formula  case  method  remark  result
Hf in place of Si at the interface of SiO2 on 4H-SiC(0001)  1.74×10¹⁴ per cm²  HSE06 hybrid DFT  a nearly equal site gives another shift; energies inside the oxide are probably several eV too high; an idealized interface; this method failed its lab check  substitutional site energy on the Si site in the interior of 4H-SiC, relative to the main interface site 3.30 eV; E(X_Si, interface) − E(X, main interface site) 0.00 eV; energy difference ΔE (Si site in the bulk-like region of SiO2 minus main interfacial site) 0.83 eV
Si→N substitution at the TiSi(001)/Si(111) junction interface  incorporated dose: 1.95x10^14 at/cm2  r2SCAN meta-GGA  another sort of site lies lower; the contact is strongly strained; a lone dopant may differ; an idealized interface; this method failed its lab check  energy change on moving from the main interface site to an interstitial site in the interface -0.25 eV; energy to move the dopant from the main interface site to the Si site in the third atomic layer of TiSi 0.95 eV; energy difference, bulk interstitial in TiSi minus principal interface site 0.42 eV; energy difference ΔE (Si site in the bulk-like region of TiSi minus main interfacial site) 1.20 eV
F as an interstitial at the interface of Ge on Si(110)  1.59×10¹⁴ per cm²  HSE06 hybrid DFT  -  energy of an interstitial in bulk Si relative to the main interface site -0.04 eV; energy change on moving from the main interface site to an interstitial site in the interface 0.00 eV; energy of an interstitial in bulk Ge relative to the main interface site 0.07 eV
C in place of Ge or Si at the interface of Si0.5Ge0.5 on Si(001)  1.69×10¹⁴ per cm²  r2SCAN meta-GGA  the alloy is an ordered stand-in  energy difference ΔE (Si site in the bulk-like region of Si0.5Ge0.5 minus main interfacial site) 0.23 eV; energy difference ΔE (Ge site in the bulk-like region of Si0.5Ge0.5 minus main interfacial site) 0.21 eV
Ge→As substitution at the NiGe(212)/Ge(001) junction interface  incorporated dose: 1.55x10^14 at/cm2  HSE06 hybrid DFT  the contact is strongly strained; an idealized interface; the same calculation in r2SCAN failed its lab check  E(Ge site, interior of Ge) − E(main interface site) 0.93 eV; energy at the substitutional site in the third Ge atomic layer relative to the main interface site 0.20 eV; site energy w.r.t. the main interface site (substitutional, 1st Ge atomic layer) 0.00 eV; energy difference ΔE (Ge site in the bulk-like region of NiGe minus main interfacial site) 0.27 eV
Bi_As at the Al0.5Ga0.5As/GaAs(001) interface  incorporated dose: 1.56x10^14 at/cm2  HSE06 hybrid DFT  -  energy difference ΔE (As site in the bulk-like region of GaAs minus main interfacial site) 0.00 eV; energy to move the dopant from the main interface site to the As site in the third atomic layer of GaAs 0.00 eV; E(As site, 1st atomic layer of GaAs) − E(main interface site) 0.08 eV; energy difference ΔE (As site in the bulk-like region of Al0.5Ga0.5As minus main interfacial site) 0.16 eV
F as an interstitial at the interface of AlAs on GaAs(001)  1.56×10¹⁴ per cm²  r2SCAN meta-GGA  -  energy difference, bulk interstitial in GaAs minus principal interface site 0.80 eV; energy change on moving from the main interface site to an interstitial site in the interface 0.00 eV; energy difference, bulk interstitial in AlAs minus principal interface site 0.12 eV
interstitial H at the PtSi(001)/Si(001) interface  incorporated dose: 0.84x10^14 at/cm2  HSE06 hybrid DFT  another sort of site lies lower; an idealized interface; the same calculation in r2SCAN failed its lab check  energy of an interstitial in bulk Si relative to the main interface site 1.53 eV; energy change on moving from the main interface site to an interstitial site in the interface 0.00 eV; energy difference, bulk interstitial in PtSi minus principal interface site 1.49 eV
O in an interfacial interstitial site of the Ge-on-Si(001) heterostructure  incorporated dose: 1.69x10^14 at/cm2  HSE06 hybrid DFT  a nearly equal site gives another shift  energy of an interstitial in bulk Si relative to the main interface site 0.06 eV; energy change on moving from the main interface site to an interstitial site in the interface 0.00 eV; energy of an interstitial in bulk Ge relative to the main interface site 1.68 eV
nitrogen substituted for germanium or silicon at the interface of Si0.75Ge0.25 grown on Si(001)  incorporated dose: 1.69x10^14 at/cm2  r2SCAN meta-GGA  another sort of site lies lower; the alloy is an ordered stand-in; a nearly equal site gives another shift  E(Si site, interior of Si) − E(main interface site) 0.13 eV; energy of an interstitial in bulk Si relative to the main interface site -0.09 eV; E(Si site, 6th atomic layer of Si) − E(main interface site) 0.17 eV; energy at the substitutional site in the third Si atomic layer relative to the main interface site 0.13 eV; solute energy relative to the main interface site (Si site, second atomic layer on the Si side) 0.06 eV; site energy w.r.t. the main interface site (substitutional, 1st Si atomic layer) 0.09 eV
fluorine interstitial defect at the interface formed by Si0.5Ge0.5 on the (110) face of silicon  incorporated dose: 1.19x10^14 at/cm2  HSE06 hybrid DFT  the alloy is an ordered stand-in  energy of an interstitial in bulk Si relative to the main interface site 0.06 eV; energy change on moving from the main interface site to an interstitial site in the interface 0.00 eV; energy difference, bulk interstitial in Si0.5Ge0.5 minus principal interface site -0.01 eV